Computed values

With r2SCAN+rVV10, we obtain for P63/mmc Ti(0001) on Pm-3m PrHg(110) a work of separation of 2.74 J/m², a shortest distance across of 2.76 Å and a contact potential of 1.22 eV.
Calculations on Hf2N2S(0001) covered by Sb2Te(0001) with r2SCAN+rVV10 (remark: this method failed a lab check: work of separation) yield a work of separation of 0.38 J/m².
With r2SCAN+rVV10, we obtain for Zn(0001) covered by Co2AlSi2(11-20), lattice match 2 a work of separation of 1.81 J/m², a shortest distance across of 2.44 Å and a contact potential of 0.795 eV.
With r2SCAN+rVV10, we obtain for Pm-3m ScAl3(100) on Fm-3m KF(100) (remark: this method failed a lab check: work of separation) a work of separation of 0.47 J/m².
Calculations on CaMg2As2(0001) covered by CaF2(111) with r2SCAN+rVV10 yield a work of separation of 0.423 J/m², a shortest distance across of 2.10 Å and an interface dipole of -0.966 eV.
Calculations on Si(100) covered by MgS(100) with r2SCAN+rVV10 yield a work of separation of 0.523 J/m², a shortest distance across of 2.32 Å and an interface dipole of -1.65 eV.
Calculations on Fd-3m YRh2(100) on Pa-3 PdAs2(100) with r2SCAN+rVV10 yield a work of separation of 2.71 J/m², a shortest distance across of 2.39 Å and a contact potential of -0.820 eV.
Calculations on Fm-3m Xe(110) on F-43m NbRuSb(110), fit 3 with r2SCAN+rVV10 yield a work of separation of 0.228 J/m², a shortest distance across of 3.08 Å and an interface dipole of -0.780 eV.
Calculations on AlInP2(112) [zincblende (110)] covered by ZnGa2O4(110) with r2SCAN+rVV10 yield a work of separation of 1.67 J/m², a shortest distance across of 1.79 Å and an interface dipole of 0.13 eV.
Calculations on 1T'-MoTe2(001) covered by RuO2(100) with r2SCAN+rVV10 yield a work of separation of 0.40 J/m², a shortest distance across of 2.85 Å and a contact potential of 1.02 eV.
With r2SCAN+rVV10, we obtain for Fm-3m HfC(100) on Fm-3m Cu(111), fit 4 a work of separation of 2.48 J/m², a shortest distance across of 2.05 Å and a contact potential of -0.681 eV.
With r2SCAN+rVV10, we obtain for ScTaO4(11-1) covered by CaO(100) a work of separation of 1.12 J/m², a shortest distance across of 1.97 Å and an interface dipole of -2.42 eV.
With r2SCAN+rVV10, we obtain for Nb3Si(110) covered by CrB4(001) a work of separation of 5.10 J/m², a shortest distance across of 2.25 Å and a contact potential of 0.59 eV.
Calculations on AgGaSe2(110) covered by CoSn(10-10) with r2SCAN+rVV10 (remark: this method failed a lab check: work of separation) yield a work of separation of 1.62 J/m².
Calculations on NbBO4(100) covered by Li3PO4(101) with r2SCAN+rVV10 yield a work of separation of 1.32 J/m², a shortest distance across of 1.79 Å and an interface dipole of -1.19 eV.
Calculations on ZrB2(0001) covered by HfC(100), lattice match 3 with r2SCAN+rVV10 yield a work of separation of 3.25 J/m², a shortest distance across of 2.42 Å and a contact potential of -0.506 eV.
With r2SCAN+rVV10, we obtain for Ti5Se4(100) covered by Fe3Si(110) a work of separation of 1.50 J/m², a shortest distance across of 2.32 Å and a contact potential of 1.33 eV.
Calculations on Pm-3m Ti3AlC(100) on P63/mmc Er(0001) with r2SCAN+rVV10 yield a work of separation of 3.08 J/m², a shortest distance across of 2.34 Å and a contact potential of 1.00 eV.
With r2SCAN+rVV10, we obtain for ZrAl3(001) covered by Ni(100) a work of separation of 4.75 J/m², a shortest distance across of 2.32 Å and a contact potential of 0.740 eV.
With r2SCAN+rVV10, we obtain for Cmcm La3TaO7(001) on P31c Si3N4(10-10) a work of separation of 2.53 J/m² and a shortest distance across of 1.60 Å.
With r2SCAN+rVV10, we obtain for Mg2Sn(111) covered by Y2SiO5(11-1) a work of separation of 1.18 J/m², a shortest distance across of 1.97 Å and an interface dipole of -1.36 eV.
Calculations on ZnSnP2(101) covered by AgInS2(101), lattice match 2 with r2SCAN+rVV10 yield a work of separation of 1.12 J/m², a shortest distance across of 2.25 Å and an interface dipole of 0.68 eV.
With r2SCAN+rVV10, we obtain for Nb3Se4(10-10) covered by PdTe(10-10) a work of separation of 1.02 J/m², a shortest distance across of 2.76 Å and a contact potential of 1.35 eV.
Calculations on monoclinic Ga2O3(100) covered by AlInAs2(001) [zincblende (100)] with r2SCAN+rVV10 yield a work of separation of 0.617 J/m², a shortest distance across of 2.26 Å and an interface dipole of 0.137 eV.